First-principles data

compound & symmetry & method & remark & result \\
\hline
InGaAs2 & P3m1, no. 156 & MACE-MPA-0 (machine-learned potential) & - & volume of the conventional unit cell 214.7 Å³; number of formula units Z 2 \\
LiMnCl3 & R-3, no. 148 & r2SCAN+U+rVV10 & - & conventional cell volume (hexagonal axes, 30 atoms) 607.8 Å³; volume per atom 20.26 Å³ \\
Cd3Hg5S6Se2 & P3m1, no. 156 & PET-OMat-S (machine-learned potential) & - & volume of the unit cell 441.5 Å³; number of formula units Z 1 \\
V3Mo2O12 & P-1, no. 2 & r²SCAN & - & cell volume 208.8 Å³; number of formula units Z 1 \\
Hf3Pd3Cu2AuIn3 & Imm2 & vdW-DF2 & - & volume of the conventional unit cell (24 atoms) 461.1 Å³; volume per atom 19.21 Å³ \\
CsKPb2Br6 & Amm2, no. 38 & r2SCAN+D3(BJ) & - & unit cell volume 713.2 Å³; number of formula units Z 2; volume per atom 35.66 Å³ \\
K2NaCl3 & P-3m1 & PBE & - & unit cell volume 173.8 Å³; number of atoms in the cell 6 \\
MoW3SSe7 & Cm, no. 8 & r2SCAN+D3(BJ) & - & unit-cell volume 485.1 Å³; number of formula units Z 2; volume per atom 20.21 Å³ \\
LaMn2 & Fd-3m, no. 227 & SevenNet-l3i5 (machine-learned potential) & not the ground state & unit cell volume 426.9 Å³; number of formula units Z 8; volume per atom 17.79 Å³ \\
Zr36Ni11SnN12 & Pmm2 & r²SCAN & - & unit cell volume 981.6 Å³; number of formula units Z 1 \\
GaAlSe2 & Pnma, no. 62 & PET-OMat-S (machine-learned potential) & - & conventional cell volume (16 atoms) 408.3 Å³ \\
KAgTe & P63/mmc, no. 194 & r2SCAN+rVV10 & - & unit-cell volume 184.1 Å³; number of formula units Z 2 \\